DFT results

When p-type carriers in AlGa2Te3 (space group C2/m, #12) is calculated with r2SCAN + spin-orbit coupling, the thermoelectric power (TEP) at 600 K with doping of 1e+18 per cubic centimetre is 584 μV K⁻¹, the thermoelectric power (TEP) at 600 K with doping of 1e+19 per cubic centimetre is 386 μV K⁻¹, the thermoelectric power (TEP) at 600 K with doping of 1e+20 per cubic centimetre is 195 μV K⁻¹ and the thermoelectric power (TEP) at 600 K with doping of 1e+21 per cubic centimetre is 57 μV K⁻¹.
When N_{i} in Sr2OCN2 (space group R-3m, #166) (growth conditions giving the lowest defect formation energy) is calculated with r2SCAN with HSE06 band edges, the formation energy at the VBM for charge state +1 is 2.64 eV, the formation energy at the VBM for charge state 0 is 4.16 eV, the formation energy at the VBM for charge state -1 is 6.33 eV and the formation energy at the VBM for charge state -2 is 11.29 eV.
When conduction-band electrons in Sr2NaIO6 (space group P21/c, #14) is calculated with HSE06 + spin-orbit coupling, the thermoelectric power (TEP) at 900 K with doping of 1e+18 per cubic centimetre is -570 μV K⁻¹, the thermoelectric power (TEP) at 900 K with doping of 1e+19 per cubic centimetre is -373 μV K⁻¹, the thermoelectric power (TEP) at 900 K with doping of 1e+20 per cubic centimetre is -186 μV K⁻¹ and the thermoelectric power (TEP) at 900 K with doping of 1e+21 per cubic centimetre is -55 μV K⁻¹.
When VTiSi (space group Pnma, #62) is calculated with r2SCAN, the reflectance at 450 nm is 49 %, the reflectance at 550 nm is 50 %, the reflectance at 633 nm is 53 % and the reflectance at 650 nm is 53 %.
When Mg on Si's site next to Mg on Si's site in beta-Si3N4 (space group P63/m) is calculated with PBE0 (remark: the host may rearrange around Mg_Si–Mg_Si(-1)), the binding energy E_b for Mg_{Si}⁻ + Mg_{Si}⁰ -> (Mg_{Si}–Mg_{Si})⁻ (energy cost of separating the pair) is 1.24 eV.
We ran RPBE on scheelite-type sodium metaperiodate and found that its enthalpy of formation is -0.48 eV per atom. In the lab, it shows a formation enthalpy of -429 kJ/mol (298 K).
We ran r2SCAN on AlTiZrHf (space group I-4m2, #119) and found that its bulk elastic modulus is 96 GPa.
We ran r2SCAN+rVV10 on Rb3GdBr2Cl4 (space group C2) and found that its energy above the convex hull is 83 meV atom⁻¹, its cohesive energy (E_coh) is 3.79 eV per atom and its ρ is 3.00 g/cm³.
When Bi2NdO4I (space group P4/mmm, #123) is calculated with r2SCAN, the K/G is 1.82, the longitudinal sound velocity is 3.84 km/s, the transverse acoustic velocity is 2.16 km/s, the average speed of sound is 2.40 km/s, the T_Debye is 267 K and the lower limit of lattice thermal conductivity is 0.63 W/m-K.
We ran PET-OMat-S (machine-learned potential) on ReW8 (space group I4/mmm, #139) and found that its V/N is 16.0 Å³/atom.
When AuLaSi3 (space group I4mm, #107) is calculated with r2SCAN, the electronic density of states at the Fermi level N(E_F) is 0.29 per eV per atom.
When the interface between VP4 and AlGaAs2(001) is calculated with r2SCAN, the interfacial energy σ is 1.05 J m-2.
When P4/mmm CoPt(001) on Pm-3m RbGeI3(100) is calculated with r2SCAN+rVV10 with HSE06 band edges (remark: this method failed a lab check: a barrier's change between two metals on one substrate), the E_c − E_F at the interface is 0.06 eV and the E_F − E_v at the interface is 0.29 eV.
We ran r2SCAN+rVV10 on ZnAcRbTe3 (space group P21/m, #11) and found that its enthalpy of formation is -1.29 eV per atom.
When W_{Sb} in TiScSbO6 (space group P-31c, #163) is calculated with r2SCAN with HSE06 band edges, the zero-phonon transition energy for hole capture by the q = 0 defect is 3.53 eV, the lattice relaxation energy for hole capture by the 0 charge state is 1.05 eV, the mean phonon energy ħω for hole capture at q = 0 is 73 meV, the lower limit of the Huang-Rhys parameter for hole capture at q = 0 is 14.4 and the emission maximum assuming radiative hole capture by a center of charge 0 is 2.49 eV.
We ran r2SCAN on IrRuCaAs2 (space group I-4m2, #119) and found that its average partial charge on calcium by Bader partitioning is 1.47 e, its average partial charge on ruthenium by Bader partitioning is -0.18 e, its average partial charge on iridium by Bader partitioning is -0.69 e and its average partial charge on arsenic by Bader partitioning is -0.30 e.
We ran r2SCAN+rVV10 on C20H13N3OS (space group P-1, #2) and found that its electron effective mass at 22° from the b axis is 4.1 m_0, its electron effective mass at 9° from [1−1−1] is 9.6 m_0 and its electron effective mass at 11° from [101] is 21 m_0.
We ran MACE-MPA-0 (machine-learned potential) on Pt5ScP (space group P4/mmm, #123) and found that its V/N is 15.8 Å³/atom.
We ran MACE-MPA-0+D3(BJ) (machine-learned potential) on BaBi2O4 (space group R-3m) (remark: without LO-TO splitting) and found that its highest-frequency Γ mode without LO–TO splitting is 640 cm-1.
We ran r2SCAN+rVV10 on InTlK2Se4 (space group I-4, #82) and found that its principal EFG component V_zz at the Tl site is 21.0 ×10²¹ V/m², its asymmetry parameter η of the Tl EFG tensor is 0.00, its principal EFG component V_zz at the In site is 10.8 ×10²¹ V/m², its asymmetry parameter η of the In EFG tensor is 0.00, its abs(C_Q) for In is 202 MHz and its highest In NQR frequency is 33.7 MHz.
We ran optB88-vdW on Nb_{Zr} in ordered Hf0.5Zr0.5As0.5P0.5 (space group P63mc, #186) (substitution level 1/8) (remark: doubtful: it includes the strain energy of another functional's geometry) and found that its energy of substitution is 1.46 eV.
When Ag3MgCa2 (space group P-3m1, #164) is calculated with r2SCAN, the CIE 1976 lightness is 93, the color coordinate a* is -1, the b* coordinate in CIELAB colour space is 8 and the chroma in the CIE L*a*b* colour space is 8.
We ran HSE06 + spin-orbit coupling on InSb0.375As0.625/InAs (substrate: GaSb(001)) (remark: a layer has next to no gap) and found that its conduction band lineup (InAs measured from InSb0.375As0.625) is -0.164 eV, its valence band lineup (InSb0.375As0.625 measured from InAs) is 0.405 eV, its theoretical bandgap of InSb0.375As0.625 is 0.022 eV and its theoretical bandgap of InAs is 0.263 eV.
When CrBi2Na3Se6 (space group C2/m, #12) is calculated with r2SCAN+rVV10, the mean energy of the filled selenium 4p states measured from the valence band edge is -2.30 eV.
When Bi2Ge3Se6 (space group R-3m) is calculated with rev-vdW-DF2, the net magnetization is 0.00 Bohr magnetons per atom.
When Zn4PtBa (space group Pmma, #51) is calculated with r2SCAN, the electronic density of states N(E_F) with SO coupling is 0.48 per eV per atom.
When La4SrTe5 (space group I4/mmm, #139) is calculated with r2SCAN+rVV10, the CIE 1976 lightness is 45, the color coordinate a* is 18, the b* coordinate in CIELAB colour space is 1 and the chroma in the CIE L*a*b* colour space is 18.
We ran r2SCAN on Al4InNAs4 (space group R3m, #160) and found that its V/N is 21.2 Å³/atom.
We ran r2SCAN+rVV10 with HSE06 band edges on Se_{i} in 3R-molybdenum sulfoselenide (growth conditions giving the lowest defect formation energy) and found that its formation energy at the VBM for charge state +2 is 4.25 eV, its formation energy at the VBM for charge state +1 is 3.96 eV, its formation energy at the VBM for charge state 0 is 3.55 eV and its formation energy at the VBM for charge state -2 is 6.98 eV.
When Hg4Mg2PuCe (space group R-3m, #166) is calculated with r2SCAN, the Ce 5d orbital occupancy per atom is 3.0, the E_F-referenced center of mass of the occupied Ce 5d partial DOS is -2.19 eV, the Ce 4f orbital occupancy per atom is 1.2, the E_F-referenced center of mass of the occupied Ce 4f partial DOS is -0.46 eV, the Pu 6d orbital occupancy per atom is 3.5 and the E_F-referenced center of mass of the occupied Pu 6d partial DOS is -2.56 eV.
We ran r2SCAN on Sn5NiU (space group P4/mmm, #123) and found that its V/N is 23.5 Å³/atom.
When Pu2Cs2O7 (space group C2/m, #12) is calculated with r2SCAN, the VB effective density of states at room temperature is 8.5e+19 cm^-3, the spacing between the uppermost valence band and the next one of like spin is 0.55 eV and the energy distance to the opposite-spin VBM is 0.68 eV.